Within HSE06+SOC, holes in RuSbP (Pmn2_1) is found to have a (S²σ/τ)_max at T = 300 K subject to abs(S) ≥ 100 μV/K of 7.1 ×10¹⁰ W/(m K² s).

Holes in CeLi2N2 (P-3m1) was studied in r2SCAN+SOC (remark: The undoped crystal's own electrons and holes change the coefficient by 10 μV/K or more up to 10¹⁸ per cm³ at 900 K, and the second set's often at heavier doping and lower temperature too. Those values hang on the gap, and on giving electrons and holes the same relaxation time. r2SCAN usually makes a gap too narrow. HSE06 gives these bands a gap of 2.68 eV), where its (S²σ/τ)_max at T = 300 K subject to abs(S) ≥ 100 μV/K equals 8.4 ×10¹⁰ W/(m K² s).

Within HSE06+SOC, holes in Au2O7Se2 (Pba2) (remark: The holes are so heavy that they may hop rather than move in bands, which the calculation assumes) is found to have a maximum power factor per unit relaxation time (PF/τ) at 300 K of 5.5 ×10¹⁰ W/(m K² s), a maximum power factor per unit relaxation time (PF/τ) at 600 K of 4.1 ×10¹⁰ W/(m K² s) and a maximum power factor per unit relaxation time (PF/τ) at 900 K of 3.8 ×10¹⁰ W/(m K² s).

Holes in BaAgSeF (P4/nmm) was studied in r2SCAN+SOC, where its maximum power factor per unit relaxation time (PF/τ) at 300 K equals 6.4 ×10¹⁰ W/(m K² s), its maximum power factor per unit relaxation time (PF/τ) at 600 K equals 18 ×10¹⁰ W/(m K² s) and its maximum power factor per unit relaxation time (PF/τ) at 900 K equals 28 ×10¹⁰ W/(m K² s).

Within r2SCAN+SOC, electrons in cristobalite-type BAsO4 (I-4) is found to have a maximum power factor per unit relaxation time (PF/τ) at 300 K of 3.3 ×10¹⁰ W/(m K² s), a maximum power factor per unit relaxation time (PF/τ) at 600 K of 8.8 ×10¹⁰ W/(m K² s) and a maximum power factor per unit relaxation time (PF/τ) at 900 K of 15 ×10¹⁰ W/(m K² s).

Electrons in Y4C7 (P21/c) was studied in r2SCAN+SOC (remark: The undoped crystal's own electrons and holes change the coefficient by 10 μV/K or more up to 10¹⁹ per cm³ at 300 K, up to 10¹⁹ at 600 K and up to 10²⁰ at 900 K, and the second set's often at heavier doping and lower temperature too. Those values hang on the gap, and on giving electrons and holes the same relaxation time. r2SCAN usually makes a gap too narrow. HSE06 gives these bands a gap of 0.33 eV), where its (S²σ/τ)_max at T = 600 K subject to abs(S) ≥ 100 μV/K equals 11 ×10¹⁰ W/(m K² s) and its (S²σ/τ)_max at T = 900 K subject to abs(S) ≥ 100 μV/K equals 22 ×10¹⁰ W/(m K² s).

Electrons in γ-ZrP (Zr(H2PO4)(PO4)·2H2O) was studied in HSE06+SOC (remark: The electrons are so heavy that they may hop rather than move in bands, which the calculation assumes), where its maximum power factor per unit relaxation time (PF/τ) at 300 K equals 7.7 ×10¹⁰ W/(m K² s), its maximum power factor per unit relaxation time (PF/τ) at 600 K equals 14 ×10¹⁰ W/(m K² s) and its maximum power factor per unit relaxation time (PF/τ) at 900 K equals 17 ×10¹⁰ W/(m K² s).

Within HSE06+SOC, holes in AlCoMnTa (F-43m) is found to have a maximum power factor per unit relaxation time (PF/τ) at 300 K of 15 ×10¹⁰ W/(m K² s), a maximum power factor per unit relaxation time (PF/τ) at 600 K of 51 ×10¹⁰ W/(m K² s) and a maximum power factor per unit relaxation time (PF/τ) at 900 K of 92 ×10¹⁰ W/(m K² s).

Electrons in zinc metaarsenite (ZnAs2O4) (P2_1/c) was studied in HSE06+SOC, where its maximum power factor per unit relaxation time (PF/τ) at 300 K equals 13 ×10¹⁰ W/(m K² s), its maximum power factor per unit relaxation time (PF/τ) at 600 K equals 29 ×10¹⁰ W/(m K² s) and its maximum power factor per unit relaxation time (PF/τ) at 900 K equals 48 ×10¹⁰ W/(m K² s).

Within r2SCAN+SOC, holes in Sr3Ga3Ge2TaO14 (P321) (remark: The holes are so heavy that they may hop rather than move in bands, which the calculation assumes) is found to have a maximum power factor per unit relaxation time (PF/τ) at 300 K of 13 ×10¹⁰ W/(m K² s), a maximum power factor per unit relaxation time (PF/τ) at 600 K of 13 ×10¹⁰ W/(m K² s) and a maximum power factor per unit relaxation time (PF/τ) at 900 K of 12 ×10¹⁰ W/(m K² s).

Holes in LuAl3C3 (P63/mmc) was studied in HSE06+SOC, where its maximum power factor per unit relaxation time (PF/τ) at 300 K equals 4.5 ×10¹⁰ W/(m K² s).

Within r2SCAN+SOC, holes in hexagonal germanium oxide (remark: The holes are so heavy that they may hop rather than move in bands, which the calculation assumes) is found to have a maximum power factor per unit relaxation time (PF/τ) at 300 K of 20 ×10¹⁰ W/(m K² s), a maximum power factor per unit relaxation time (PF/τ) at 600 K of 22 ×10¹⁰ W/(m K² s) and a maximum power factor per unit relaxation time (PF/τ) at 900 K of 22 ×10¹⁰ W/(m K² s).

Within HSE06+SOC, electrons in Ga4YLi (P-6m2) is found to have a maximum power factor per unit relaxation time (PF/τ) at 300 K of 9.6 ×10¹⁰ W/(m K² s), a maximum power factor per unit relaxation time (PF/τ) at 600 K of 30 ×10¹⁰ W/(m K² s) and a maximum power factor per unit relaxation time (PF/τ) at 900 K of 53 ×10¹⁰ W/(m K² s).

Electrons in CdNaSb (Pnma) was studied in HSE06+SOC, where its (S²σ/τ)_max at T = 300 K subject to abs(S) ≥ 100 μV/K equals 6.0 ×10¹⁰ W/(m K² s), its (S²σ/τ)_max at T = 600 K subject to abs(S) ≥ 100 μV/K equals 24 ×10¹⁰ W/(m K² s) and its (S²σ/τ)_max at T = 900 K subject to abs(S) ≥ 100 μV/K equals 59 ×10¹⁰ W/(m K² s).

Within r2SCAN+SOC, electrons in Zn4TeSe2S (I-42m) is found to have a maximum power factor per unit relaxation time (PF/τ) at 300 K of 1.5 ×10¹⁰ W/(m K² s), a maximum power factor per unit relaxation time (PF/τ) at 600 K of 4.0 ×10¹⁰ W/(m K² s) and a maximum power factor per unit relaxation time (PF/τ) at 900 K of 7.2 ×10¹⁰ W/(m K² s).

Within r2SCAN+SOC, holes in Ba6TeSe2S3 (C2/m) is found to have a maximum power factor per unit relaxation time (PF/τ) at 300 K of 4.8 ×10¹⁰ W/(m K² s), a maximum power factor per unit relaxation time (PF/τ) at 600 K of 9.5 ×10¹⁰ W/(m K² s) and a maximum power factor per unit relaxation time (PF/τ) at 900 K of 14 ×10¹⁰ W/(m K² s).

Within r2SCAN+SOC, electrons in CuYSrTeS2 (Cmcm) (remark: The undoped crystal's own electrons and holes change the coefficient by 10 μV/K or more up to 10¹⁸ per cm³ at 900 K, and the second set's often at heavier doping and lower temperature too. Those values hang on the gap, and on giving electrons and holes the same relaxation time. r2SCAN usually makes a gap too narrow. HSE06 gives these bands a gap of 1.42 eV) is found to have a maximum power factor per unit relaxation time (PF/τ) at 300 K of 5.2 ×10¹⁰ W/(m K² s), a maximum power factor per unit relaxation time (PF/τ) at 600 K of 14 ×10¹⁰ W/(m K² s) and a maximum power factor per unit relaxation time (PF/τ) at 900 K of 24 ×10¹⁰ W/(m K² s).

Holes in KHSeO3 (P-1) was studied in r2SCAN+SOC, where its maximum power factor per unit relaxation time (PF/τ) at 300 K equals 12 ×10¹⁰ W/(m K² s), its maximum power factor per unit relaxation time (PF/τ) at 600 K equals 16 ×10¹⁰ W/(m K² s) and its maximum power factor per unit relaxation time (PF/τ) at 900 K equals 14 ×10¹⁰ W/(m K² s).

Within r2SCAN+SOC, holes in SrBa2Te3 (P-3m1) is found to have a maximum power factor per unit relaxation time (PF/τ) at 300 K of 6.1 ×10¹⁰ W/(m K² s).

Electrons in Li2La2Si3 (Cmcm) was studied in r2SCAN+SOC (remark: The undoped crystal's own electrons and holes change the coefficient by 10 μV/K or more up to 10²⁰ per cm³ at 300 K, up to 10²¹ at 600 K and up to 10²¹ at 900 K, and the second set's often at heavier doping and lower temperature too. Those values hang on the overlap, and on giving electrons and holes the same relaxation time. r2SCAN can close a real gap. HSE06 gives these bands no gap), where its maximum power factor per unit relaxation time (PF/τ) at 300 K equals 7.5 ×10¹⁰ W/(m K² s), its maximum power factor per unit relaxation time (PF/τ) at 600 K equals 12 ×10¹⁰ W/(m K² s) and its maximum power factor per unit relaxation time (PF/τ) at 900 K equals 9.9 ×10¹⁰ W/(m K² s).

Within r2SCAN+SOC, electrons in ZnCa3Ge5O14 (P321) is found to have a maximum power factor per unit relaxation time (PF/τ) at 300 K of 2.6 ×10¹⁰ W/(m K² s), a maximum power factor per unit relaxation time (PF/τ) at 600 K of 7.1 ×10¹⁰ W/(m K² s) and a maximum power factor per unit relaxation time (PF/τ) at 900 K of 13 ×10¹⁰ W/(m K² s).

Electrons in silicon(IV) selenide (SiSe2) (P2_1/c) was studied in r2SCAN+SOC, where its maximum power factor per unit relaxation time (PF/τ) at 300 K equals 8.3 ×10¹⁰ W/(m K² s), its maximum power factor per unit relaxation time (PF/τ) at 600 K equals 17 ×10¹⁰ W/(m K² s) and its maximum power factor per unit relaxation time (PF/τ) at 900 K equals 26 ×10¹⁰ W/(m K² s).

Within HSE06+SOC, holes in kesterite CZGS (I-4) is found to have a maximum power factor per unit relaxation time (PF/τ) at 300 K of 18 ×10¹⁰ W/(m K² s), a maximum power factor per unit relaxation time (PF/τ) at 600 K of 47 ×10¹⁰ W/(m K² s) and a maximum power factor per unit relaxation time (PF/τ) at 900 K of 75 ×10¹⁰ W/(m K² s).

Within r2SCAN+SOC, holes in tungstic oxide (WO3) (Pbcm) is found to have a maximum power factor per unit relaxation time (PF/τ) at 300 K of 28 ×10¹⁰ W/(m K² s), a maximum power factor per unit relaxation time (PF/τ) at 600 K of 59 ×10¹⁰ W/(m K² s) and a maximum power factor per unit relaxation time (PF/τ) at 900 K of 84 ×10¹⁰ W/(m K² s).

Holes in ordered Ba1.5Sr0.5Sn (Ibam) was studied in r2SCAN+SOC (remark: The undoped crystal's own electrons and holes change the coefficient by 10 μV/K or more up to 10¹⁸ per cm³ at 300 K, up to 10¹⁹ at 600 K and up to 10²⁰ at 900 K, and the second set's often at heavier doping and lower temperature too. Those values hang on the gap, and on giving electrons and holes the same relaxation time. r2SCAN usually makes a gap too narrow), where its (S²σ/τ)_max at T = 300 K subject to abs(S) ≥ 100 μV/K equals 2.6 ×10¹⁰ W/(m K² s).

Holes in Sn5CaSe6 (C2/m) was studied in HSE06+SOC, where its maximum power factor per unit relaxation time (PF/τ) at 300 K equals 9.7 ×10¹⁰ W/(m K² s), its maximum power factor per unit relaxation time (PF/τ) at 600 K equals 31 ×10¹⁰ W/(m K² s) and its maximum power factor per unit relaxation time (PF/τ) at 900 K equals 55 ×10¹⁰ W/(m K² s).

Holes in UK2GeO6 (P4_2/m) was studied in r2SCAN+SOC, where its maximum power factor per unit relaxation time (PF/τ) at 300 K equals 5.7 ×10¹⁰ W/(m K² s), its maximum power factor per unit relaxation time (PF/τ) at 600 K equals 9.0 ×10¹⁰ W/(m K² s) and its maximum power factor per unit relaxation time (PF/τ) at 900 K equals 8.9 ×10¹⁰ W/(m K² s).

Electrons in rhodium(III) fluoride (RhF3) (R-3c) was studied in r2SCAN+SOC (remark: The undoped crystal's own electrons and holes change the coefficient by 10 μV/K or more up to 10¹⁸ per cm³ at 900 K, and the second set's often at heavier doping and lower temperature too. Those values hang on the gap, and on giving electrons and holes the same relaxation time. r2SCAN usually makes a gap too narrow. HSE06 gives these bands a gap of 3.12 eV), where its maximum power factor per unit relaxation time (PF/τ) at 300 K equals 34 ×10¹⁰ W/(m K² s), its maximum power factor per unit relaxation time (PF/τ) at 600 K equals 58 ×10¹⁰ W/(m K² s) and its maximum power factor per unit relaxation time (PF/τ) at 900 K equals 69 ×10¹⁰ W/(m K² s).

Within HSE06+SOC, holes in WZn2SrN4 (I-42m) is found to have a (S²σ/τ)_max at T = 300 K subject to abs(S) ≥ 100 μV/K of 16 ×10¹⁰ W/(m K² s).

Within HSE06+SOC, electrons in orthorhombic beryllium silicon nitride (Pna2_1) is found to have a maximum power factor per unit relaxation time (PF/τ) at 300 K of 9.8 ×10¹⁰ W/(m K² s), a maximum power factor per unit relaxation time (PF/τ) at 600 K of 35 ×10¹⁰ W/(m K² s) and a maximum power factor per unit relaxation time (PF/τ) at 900 K of 67 ×10¹⁰ W/(m K² s).

Electrons in Zr3Ca2O8 (C2/m) was studied in HSE06+SOC, where its maximum power factor per unit relaxation time (PF/τ) at 300 K equals 5.5 ×10¹⁰ W/(m K² s), its maximum power factor per unit relaxation time (PF/τ) at 600 K equals 17 ×10¹⁰ W/(m K² s) and its maximum power factor per unit relaxation time (PF/τ) at 900 K equals 30 ×10¹⁰ W/(m K² s).

Within HSE06+SOC, electrons in Sr3BO3As (P6_3/mmc) is found to have a (S²σ/τ)_max at T = 300 K subject to abs(S) ≥ 100 μV/K of 2.1 ×10¹⁰ W/(m K² s).